DFT results

According to r2SCAN meta-GGA, Ti<sub>3</sub>Ni<sub>2</sub>In in P4/mmm has a volume of 15 Å³/atom.

At the r2SCAN meta-GGA level, La<sub>3</sub>Al<sub>4</sub>Sn<sub>2</sub> in C2/m shows a volume of 26 Å³/atom.

According to DFT-LDA, Co2AgAl in P4/mmm has a volume of 12 Å³/atom.

According to r2SCAN meta-GGA, Mg<sub>14</sub>CdZnO<sub>16</sub> in Pmmm has a volume of 10 Å³/atom.